trigonal IrLiS$_{2}$ in #156 was studied in PBEsol (remark: doubtful), where its mean electronic relative permittivity equals 9.927 and its long-wavelength refractive index (mean over directions) equals 3.151. Within MACE-MPA-0 (machine-learned potential), rhombohedral CdMgO$_{6}$Sn$_{2}$ in #146 is found to have a lowest optical phonon at the zone centre (negative if imaginary) of 102.9 cm⁻¹. Within HSE06, monoclinic HgIn$_{4}$Te$_{3}$ in #12 is found to have a computed band gap of 0.00 eV. rhombohedral F$_{6}$IRb in #166 was studied in TM (remark: doubtful), where its mean electron effective mass equals 3.47 m_e. A random alloy of GaSe0.5S0.5 in P63/mmc was studied in HSE06, where its gaps to the conduction edge at other points (K) equals 2.33 eV. Within r2SCAN+rVV10, α-Bi$_{2}$O$_{5}$Se in #39 is found to have an electron mass within layers of 0.76 m_e, an electron density of states mass of 1.0 m_e, an effective density of conduction states at 300 K of 2.7e+19 per cm³, a distance to the next conduction band of 0.26 eV, a hole mass of 2.4 m_e and a hole mass within layers of 2.7 m_e. Within r²SCAN, interstitial Ti in amorphous LaAlO3 (mean over sites) (remark: the same calculation in HSE06 failed its lab check; a learned potential made the glass) is found to have a transition level above valence band (+3/0) of 3.35 eV. Within r2SCAN+rVV10, monoclinic C$_{7}$H$_{2}$AgI$_{3}$O$_{2}$ in #14 is found to have an electron mass within layers of 0.74 m_e, an electron density of states mass of 0.91 m_e, an effective density of conduction states at 300 K of 2.2e+19 per cm³, a distance to the next conduction band of 0.27 eV, a hole mass of 4.8 m_e and a hole mass within layers of 3.3 m_e.